DFT results

crystal  space group  case  theory  result
Li₄RbCsBr₆  C2/m  at the lattice parameters of CsRbLi₄Cl₆  r2SCAN meta-GGA  average high-frequency dielectric constant 3.102; orientationally averaged refractive index in the long-wavelength limit 1.761
Gd₂GeO₅  P2₁/c  -  r2SCAN meta-GGA  pressure shift rate of the highest-frequency vibrational mode 8.2 cm-1/GPa; Grüneisen constant of the highest-frequency vibration 1.00; B 102 GPa